First-principles data

We ran HSE06 on Ba1 Cs2 O8 Rb2 Sr1 Th2 [C2/m] (carriers: holes) and found that its hole mass in HSE06, in the lightest direction is 0.63 mₑ, its hole mass in HSE06, in the heaviest direction is 4.64 mₑ, its assured density-of-states mass of the holes in HSE06 is 1.71 mₑ, its complexity factor of the holes in HSE06 is 1.9, its assured complexity factor of the holes in HSE06 is 1.3 and its least vertical distance from the holes' band to the next, near its edge, in HSE06 is 0.09 eV.